{"formula": "InSbS3", "sg": "#62", "case": "S on the In site, in the growth that favours it most", "xc": "r²SCAN+rVV10 with HSE06 band edges", "defect formation energy at the valence band maximum (q = +1) [eV]": 0.12, "defect formation energy at the valence band maximum (q = 0) [eV]": 1.52, "defect formation energy at the valence band maximum (q = -1) [eV]": 2.94}
{"formula": "ZnPt5P", "sg": "#123", "xc": "DFT (r2SCAN)", "V/N [Å^3/atom]": 15.0}
{"formula": "GdRe4Si2", "sg": "Pnnm", "xc": "DFT (r2SCAN)", "percentage lattice strain Δa/a at 1% volume dilatation": 0.33, "percent change in lattice parameter b per 1% change in volume": 0.36, "per cent change in c-axis length for a unit-cell volume change of 1 per cent": 0.31}
{"formula": "Mo2YSi2C", "sg": "#123", "xc": "DFT (r2SCAN)", "rigidity modulus [GPa]": 89.0, "E [GPa]": 230, "Poisson's coefficient ν": 0.29, "D_calc [g/cm³]": 6.21, "modulus of hydrostatic compression [GPa]": 184, "universal anisotropy index A^U": 0.82}
{"formula": "Ga4InAu3Ba2", "sg": "#115", "xc": "DFT (r2SCAN)", "orbital-resolved DOS at EF for Ba 5d (eV⁻¹ per Ba atom)": 0.59, "orbital-resolved DOS at EF for Au 5d (eV⁻¹ per Au atom)": 0.10, "orbital-resolved DOS at EF for In 5s (eV⁻¹ per In atom)": 0.043, "orbital-resolved DOS at EF for In 5p (eV⁻¹ per In atom)": 0.26, "orbital-resolved DOS at EF for Ga 4s (eV⁻¹ per Ga atom)": 0.050, "orbital-resolved DOS at EF for Ga 4p (eV⁻¹ per Ga atom)": 0.58}
{"formula": "Al2ZnGeN4", "sg": "#121", "case": "Al-site Mg", "xc": "r²SCAN with HSE06 band edges", "remark": "further charges may be stable", "number of unpaired spins in charge state 0": 1, "number of unpaired spins in charge state -1": 0.00}
{"formula": "VK2FCl4", "sg": "#123", "case": "neutral F-site vacancy, 32-atom cell", "xc": "DFT (r2SCAN)", "electronic DOS in a window of about ±0.4 eV centered on the Fermi energy [states/eV per atom]": 0.294, "spin polarization near the Fermi level [%]": 100, "total spin moment ms of the cell [μB]": 9, "maximum spin magnetic moment on a single atom [μB]": 1.806}
{"formula": "Zn2La4O", "sg": "#139", "xc": "the RPA on the bulk modulus (on r²SCAN's orbitals)", "random phase approximation (RPA) bulk modulus B [GPa]": 61}
{"formula": "Sn3CGe2", "sg": "#115", "case": "+0.75% uniaxial strain along [001]", "xc": "DFT (r2SCAN)", "length of lattice vector a [Å]": 4.059, "cell length c [Å]": 17.57, "D_calc [g/cm³]": 5.887, "average nearest-neighbor distance ⟨dNN⟩ [Å]": 2.463, "shortest Sn–neighbor distance in the first coordination shell [Å]": 2.332, "maximum first-shell Sn–neighbour separation r_max [Å]": 2.603}
{"formula": "(100)-oriented Cr2MoC surface", "sg": "#63", "case": "terminated by Cr2MoC over Cr2MoC", "xc": "DFT (r2SCAN)", "surface formation energy [J m⁻²]": 3.65}
{"formula": "Ni5Fe3", "sg": "#166", "xc": "PBEsol+DMFT", "long-time d-shell moment in the paramagnet (maximum over sites) [μB]": 2.074, "highest instantaneous on-site magnetic moment of the d electrons [μB]": 2.509}
{"formula": "LaYPd5Ge2", "sg": "P4/mmm", "xc": "DFT (r2SCAN)", "remark": "metallic, and in good metals electrons carry most of the heat", "ratio of bulk to shear moduli (K/G)": 3.19, "longitudinal speed of sound [km s⁻¹]": 4.32, "vt [km s⁻¹]": 2.03, "Debye velocity [km s⁻¹]": 2.29, "Debye temp. [K]": 258, "minimum lattice thermal conductivity [W/m·K]": 0.67}
{"formula": "NiCoRuTa", "sg": "#47", "xc": "SOGGA", "magnetic moment per atom [μB/atom]": 0.21}
{"formula": "PbGaFe", "sg": "#216", "xc": "PET-OMat-S (machine-learned potential)", "remark": "not the ground state", "polycrystalline longitudinal elastic wave velocity vl [km s⁻¹]": 2.717, "transverse elastic wave velocity in the polycrystal [km s⁻¹]": 0.771, "elastic Debye temperature θD [K]": 95.41}
{"formula": "ZrAgCu4", "sg": "F-43m", "xc": "r²SCAN+rVV10", "enthalpy of formation [eV per atom]": -0.17}
{"formula": "pseudowollastonite-type BaGeO3", "sg": "C2/c", "case": "Cl on O's site, site 8f at 0.22 0.41 0.39", "xc": "r²SCAN with HSE06 band edges", "PL band width W(300 K) for hole capture by the -1 state [eV]": 0.69}